DFT results

r²SCAN shifted to the HSE06 gap run on Na2ScInSi4O12 [C2] finished: long-wavelength refractive index = 1.67, optical dielectric constant = 2.78, n(589 nm) = 1.68, long-wavelength Δn = 0.015, optical anisotropy Δn (589 nm) = 0.016, Abbe number V_d = 63
r²SCAN shifted to the HSE06 gap run on SrBr2·H2O [Pnma] finished: long-wavelength refractive index = 1.78, optical dielectric constant = 3.17, n(589 nm) = 1.81, long-wavelength Δn = 0.017, optical anisotropy Δn (589 nm) = 0.018, Abbe number V_d = 37